Calculated properties

Task: estimate the DFT-r2SCAN result for Zr6AlSn intermetallic (space group P-6m2, #187).
Answer: unit cell volume (8 atoms) 173.8 Å³ and volume per atom 21.73 Å³

Q: What does DFT-r2SCAN give for Fe3Rh2Pd intermetallic (space group P4/mmm, #123)?
A: The unit cell volume (Z = 1) is 81.72 Å³ and the volume per atom is 13.62 Å³.